Simulation summary

When Pb2As2O5 in P2_1/c, monoclinic (T/K = 300) is calculated with r2SCAN, the force from third-order IFCs as % of that from second-order IFCs at classical thermal displacements is 17, the four-phonon percentage of the total scattering rate of heat-carrying phonons is 14 and the percentage contribution of tunneling to thermal conductivity is 24.
We ran r2SCAN on Cu4Hf3 in I4/mmm, tetragonal and found that its Fermi-level DOS including spin-orbit effects is 0.37 per eV per atom and its cohesion energy calculated with SO coupling is 4.96 eV per atom.
When CuAgPO4 in I-4, tetragonal is calculated with r²SCAN+U, the Vzz at the P nucleus is 0.068 ×10²¹ V/m², the (Vxx − Vyy)/Vzz at the P site is 0.37, the Vzz at the O nucleus is 8.66 ×10²¹ V/m², the (Vxx − Vyy)/Vzz at the O site is 0.83, the O NQCC (absolute value) is 5.36 MHz and the position of the highest-frequency peak in the oxygen NQR spectrum is 1.46 MHz.
When CuCa2O3 in Immm, orthorhombic is calculated with HSEsol, the theoretical smallest valence-to-conduction band separation at the same k-point is 3.60 eV.
When Cu5MgSc6 in Cmmm, orthorhombic is calculated with r2SCAN, the optical dielectric constant (real part, 633 nm) is -2.3 and the absorptive part ε2 of the complex permittivity for 633 nm light is 9.3.
When BiPtBaAs in Cmcm, orthorhombic is calculated with r²SCAN+rVV10, the Fermi-level DOS including spin-orbit effects is 0.37 per eV per atom.
When MnH2 in I4/mmm (at 10 GPa) is calculated with PBEsol+DMFT (remark: not the ground state), the largest screened d-shell local moment in the paramagnetic phase is 1.117 Bohr magnetons, the largest instantaneous d-shell magnetic moment is 2.156 Bohr magnetons and the quasiparticle mass enhancement is 2.454.
When Sn4Cu2Ni in C2/m, monoclinic is calculated with r2SCAN, the wavenumber of the lowest-lying optical phonon at the Brillouin zone centre (negative if imaginary) is 74.11 cm-1.
When Be on Al's site in ZnAlON in P42/m is calculated with r²SCAN, against HSE06's band edges, the defect acceptor level above the valence band edge is 1.48 eV and the energy separation between the deepest defect level and the nearest band edge is 1.48 eV.
When ZrCoIrIn in F-43m is calculated with r2SCAN, the d ln M/d ln V is 0.94 and the bulk modulus (K) is 173 GPa.
When USrO2N in I4/mcm, tetragonal is calculated with r2SCAN, the in-plane electron effective mass m*ab is 1.6 m_e and the electron effective mass me* along the c direction is 5.5 m_e.
When an In dopant on a Zr site (In_Zr) in ferroelectric orthorhombic ZrO2 is calculated with r²SCAN with HSE06 band edges (remark: further charges may be stable), the (1+/0) defect level above the top of the valence band is 0.71 eV, the (1+/0) defect level below the bottom of the conduction band is 4.79 eV, the (0/1-) defect level above the top of the valence band is 0.80 eV and the (0/1-) defect level below the bottom of the conduction band is 4.70 eV.
When 2H-MnBaO3(10-10) in P6_3/mmc, hexagonal is calculated with r2SCAN, the surface IP is 4.2 eV.
We ran r²SCAN + SOC on C9H14N4NiS4 in P-1, triclinic and found that its magnitude of the valence-band spin splitting is 0.00 meV, its valence-band spin-splitting strength αv is 0.00 eV Å, its energy separation of the spin-split conduction bands is 0.00 meV and its SOC-induced spin-splitting parameter α (conduction band) is 0.00 eV Å.
When a two-dimensional crystal of Sb2S3 in P-1, triclinic (layer count 1) is calculated with PET-OMat-S+D3(BJ) (machine-learned potential) (remark: doubtful: it relaxed to a cell whose proportions differ from the given one's by over 8%), the cleaving energy is 0.4 J/m^2.
We ran r²SCAN+U on FeBiSr2O5 in Cmc2_1, orthorhombic and found that its maximum integrated spin magnetization within an atomic sphere is 3.67 Bohr magnetons and its min E(other magnetic orders) − min E(altermagnetic orders) is -97 meV per magnetic atom.